Calculated properties

Compound, Space group, System, Theory, Frequency below which heat is carried in 100 nm grains (50%) [cm-1], Frequency below which heat is carried in 100 nm grains (90%) [cm-1]
Ba₆SrZr(BO₃)₆, #148, calculated at 300 K, r²SCAN, 43, 147
NbS₂Cl₂, #12, calculated at 600 K, r2SCAN+rVV10, 60, 125
Ba₃SmInS₆, #167, calculated at 600 K, r2SCAN+rVV10, 44, 150
SrMg₅Sb₄, #164, calculated at 300 K, r2SCAN+rVV10, 61, 122